When orthorhombic TlCu$_{2}$SbS$_{4}$ (C222, orthorhombic) is calculated with HSE, the conventional cell volume (Z = 4) is 707.5 Å³ and the volume per atom is 22.11 Å³.
When tetragonal Ni$_{2}$Pd$_{4}$Te (I4/mmm, tetragonal) is calculated with r²SCAN, the conventional cell volume (Z = 4) is 429.8 Å³ and the volume per atom is 15.35 Å³.